DFT results

r²SCAN+U and HSE06 predicts that CaCoF4 (space group I41/a) has a total (electronic + ionic) dielectric constant of 16.5.
r²SCAN predicts that Li3Dy2ErSe6 (space group C2/m) has an E_f of -1.96 eV/atom.
r²SCAN+rVV10 predicts that C5H8N2 (space group P21/c) has a modulus of rigidity (G) of 5.4 GPa, a Young's modulus of 13.9 GPa, a Poisson coefficient of 0.30, a theoretical density of 1.24 g cm⁻³, a bulk modulus B of 11.2 GPa and an AU of 1.2.
r²SCAN predicts that Sc4IrAu2 (space group R-3m) has a reflectance at 450 nm of 33 %, a reflectance at 550 nm of 44 %, a reflectance at 633 nm of 54 % and a reflectance at 650 nm of 55 %.
r²SCAN predicts that SrRh6Sb3As (space group P-6m2) has an average QTAIM charge of Sr of 1.35 e, an average QTAIM charge of Rh of -0.36 e, an average QTAIM charge of Sb of 0.24 e and an average QTAIM charge of As of 0.09 e.
r²SCAN shifted to the HSE06 gap gives Na2CdSi2S6 (space group Cc) a n(0) of 2.09, an optical dielectric constant of 4.37, a refractive index n (λ = 589 nm) of 2.16, a birefringence in the long-wavelength limit of 0.022, a 589 nm birefringence of 0.028 and an Abbe value of 21.
HSE06+BSE gives CIN (space group P4/nmm) a ground-state direct-exciton binding energy of 2.118 eV, a spectral position of the lowest-energy bright exciton of 3.619 eV and a BSE refractive index at 589 nm of 1.894.
r²SCAN gives Mg5NiPt6 (space group Immm) a relative change in magnetic moment per unit volumetric strain, (dM/M)/(dV/V) of 1.42 and a bulk modulus B of 148 GPa.
sX-LDA gives HgGaS2 (space group I4/mcm) (with the lattice vectors of InGaS2) a density of states within about 0.2 eV of the Fermi energy of 0.258 states/eV per atom.
HSE06 predicts that RbBiTe2 (space group R-3m) has a calculated minimum direct energy gap of 1.86 eV, a calculated band gap with SOC of 0.81 eV and a calculated minimum direct band gap with spin-orbit coupling of 0.93 eV.
r²SCAN+rVV10 shifted to the HSE06 gap gives Mg2SiSe4 (space group I-42m) a refractive index perpendicular to the c axis at 589 nm of 2.33 and a c-axis refractive index at 589 nm of 2.27.
r²SCAN gives MnCo2Pt9 (space group P4/mmm) a magnitude of ms(Mn) with SOC of 4.06 μ_B, a magnitude of ms(Co) with SOC of 2.29 μ_B, a magnitude of ms(Pt) with SOC of 0.24 μ_B and a spin contribution to the total magnetic moment with SOC of 10.51 μB per formula unit.
r²SCAN gives LaAgIn (space group P-6m2) a La 5d PDOS per atom integrated over occupied states of 2.1, an occupied La 5d band center relative to the Fermi level of -2.05 eV, a La 4f PDOS per atom integrated over occupied states of 0.1, an occupied La 4f band center relative to the Fermi level of -1.27 eV, an Ag 4d PDOS per atom integrated over occupied states of 9.7 and an occupied Ag 4d band center relative to the Fermi level of -5.02 eV.
r²SCAN gives Y3Ni4Zn2 (space group Amm2) a bulk elastic modulus of 98 GPa.
r²SCAN with HSE06 band edges predicts that interstitial Mg in Mg4P6N12S (space group I-43m) (remark: further charges may be stable) has an emission linewidth at 300 K for hole capture by the +1 charge state of 0.71 eV.
r²SCAN gives Sc2(SeO3)2(SeO4) (space group P21/c) a Sc root mean square displacement (1D RMSD) at 0 K of 0.043 angstrom, a Se root mean square displacement (1D RMSD) at 0 K of 0.039 angstrom and an O root mean square displacement (1D RMSD) at 0 K of 0.066 angstrom.